formula  space group  case  theory  remark  result
Rb2TeO2F4  C2/m  (110) surface, 15.6 Å film  DFT (PBEsol)  -  surface ionization energy 5.78 eV
a-Si₀.₇Sc₀.₃O₁.₈₅/GaN stack  -  -  r2SCAN with hybrid band edges  a learned potential made the glass  Ev(semiconductor) - Ev(insulator) 1.76 eV
tetragonal Ca₂Ge₄PdRh₃  #115  -  r2SCAN meta-GGA  -  unsigned quadrupole coupling constant (QCC) of Pd 74.2 MHz; highest pure quadrupole resonance frequency of palladium 22.3 MHz
orthorhombic ordered Ga₀.₂Al₀.₈P  #44  chromium dopant on a gallium site (Cr_Ga), in the growth that favours it most  r2SCAN with HSE06 band edges  -  energy of formation for net charge +1 with the electron chemical potential at the VBM 0.71 eV; energy of formation for net charge 0 with the electron chemical potential at the VBM 1.56 eV; energy of formation for net charge -1 with the electron chemical potential at the VBM 3.14 eV; energy of formation for net charge -2 with the electron chemical potential at the VBM 5.50 eV
tetragonal BaPtSnZn₂  #107  -  r2SCAN meta-GGA  -  intraband plasma frequency 4.22 eV; square root of the mean-square Fermi velocity 6.10 ×10⁵ m/s; electrical resistivity times electron MFP 19.5 ×10⁻¹⁶ Ω m²; min. plasma freq. 4.15 eV; largest principal plasma frequency 4.36 eV; figure of merit ρλ along the optimal transport axis 18.0 ×10⁻¹⁶ Ω m²
Bi2HfO4S  P21/c  -  HSE06 hybrid DFT  -  calculated energy gap 1.80 eV
cubic FeGaNbRu  #216  -  r2SCAN+SOC  -  orbital magnetic moment of niobium with spins along [1 1̄ 1] -0.003 μB; orbital magnetic moment of iron with spins along [1 1̄ 1] 0.008 μB; orbital magnetic moment of ruthenium with spins along [1 1̄ 1] 0.003 μB; orbital magnetic moment of niobium with spins along [110] -0.001 μB; orbital magnetic moment of iron with spins along [110] 0.012 μB; orbital magnetic moment of ruthenium with spins along [110] -0.001 μB
monoclinic FeH₃C₄PO₄  #9  -  r2SCAN+rVV10  -  net magnetic moment μ 0.00 Bohr magnetons per atom